{"formula": "CaPtSb", "sg": "P-6m2", "xc": "DFT (r2SCAN)", "theoretical band gap with spin-orbit coupling [eV]": 0.00}
{"formula": "HfZrAu6", "sg": "#25", "xc": "DFT (r2SCAN)", "theoretical band gap with spin-orbit coupling [eV]": 0.00}